Simulation summary

With r²SCAN+rVV10, we obtain for MgZrRhTl [F-43m] a unit cell volume of 288.8 Å³ and a number of formula units Z of 4.

Calculations on NbNi [R-3m, #166] with r²SCAN+rVV10 yield a unit cell volume (hexagonal axes) of 1084 Å³ and a number of formula units Z of 39.

Calculations on MgPo [F-43m] with PBEsol yield a unit-cell volume (Z = 4) of 291.9 Å³ and a volume per atom of 36.49 Å³.

With r2SCAN, we obtain for Ir2HfSi [Cmcm, #63] a unit cell volume of 245.0 Å³ and a number of formula units Z of 4.

Calculations on Li5AgCu4 [Cmmm, #65] with PBEsol yield a unit-cell volume of 268.4 Å³ and a number of formula units Z of 2.

With PET-MAD-S 1.6 (machine-learned potential), we obtain for Li2GeMoSe6 [R-3] a unit cell volume (hexagonal axes) of 606.7 Å³ and a number of atoms in the cell of 30.

Calculations on CdCl2-type nickel iodide with BLYP (remark: it relaxed far from the starting structure) yield a volume of the conventional unit cell (hexagonal axes, 9 atoms) of 511.7 Å³.

With r2SCAN, we obtain for TiPd5Cd2 [I4/mmm, #139] a unit cell volume (Z = 2) of 253.6 Å³ and a volume per atom of 15.85 Å³.

With SevenNet-l3i5 (machine-learned potential), we obtain for Ti3CrN4 [Pm-3m] a unit cell volume of 75.79 Å³ and a number of atoms in the cell of 8.

With PBE, we obtain for Al4SbAs3 [P-43m, #215] a cell volume of 201.1 Å³, a number of formula units Z of 1 and a volume per atom of 25.14 Å³.

Calculations on Li10Be2O7 [P-1, #2] with PBE yield a cell volume V (Z = 1) of 158.7 Å³.

Calculations on ordered Ba2.5Sr0.5Zn [I4/mmm, #139] with HSE06 yield a cell volume V (16 atoms) of 789.6 Å³.

With r2SCAN, we obtain for CaAg2In [Fm-3m] a cell volume (16 atoms) of 343.5 Å³ and a volume per atom of 21.47 Å³.

Calculations on LiBeSb [Pnma, #62] with r²SCAN+rVV10 yield a volume of the conventional unit cell (Z = 4) of 210.1 Å³.

With r2SCAN, we obtain for Ga2S3 (gallium(III) sulfide) [I-4, #82] a conventional cell volume of 920.8 Å³, a number of formula units Z of 8 and a volume per atom of 23.02 Å³.

With SevenNet-l3i5 (machine-learned potential), we obtain for SrAu2Ag2 [I4/mmm, #139] a unit-cell volume of 233.9 Å³ and a number of atoms in the cell of 10.

With r2SCAN, we obtain for TlCrO2 [R-3m, #166] a cell volume (hexagonal axes) of 157.9 Å³, a number of atoms in the cell of 12 and a volume per atom of 13.16 Å³.

Calculations on AgCuSc2O4 [R-3m, #166] with r²SCAN+rVV10 yield a cell volume (hexagonal axes, Z = 3) of 314.9 Å³.

With SCAN, we obtain for La5Ge3 [P63/mcm, #193] a conventional cell volume (Z = 2) of 484.2 Å³ and a volume per atom of 30.26 Å³.

With r2SCAN, we obtain for Ti3Mo3Al2C4 [P-3m1, #164] a volume of the unit cell of 147.4 Å³ and a number of atoms in the cell of 12.

Calculations on MgSnPAs [I212121] with r2SCAN yield a unit cell volume of 420.5 Å³ and a number of atoms in the cell of 16.

Calculations on Co2GeS4 [I-42m, #121] with HSE06 (remark: doubtful: it relaxed to a cell whose proportions differ from the given one's by over 8%) yield a cell volume V (Z = 2) of 297.6 Å³.

With r2SCAN, we obtain for Na4Sc3VSe8 [R-3m, #166] a volume of the conventional unit cell (hexagonal axes) of 1079 Å³ and a number of atoms in the cell of 48.

Calculations on Sc2Ni3Si [R-3m, #166] with r2SCAN yield a unit cell volume (hexagonal axes, 18 atoms) of 245.3 Å³.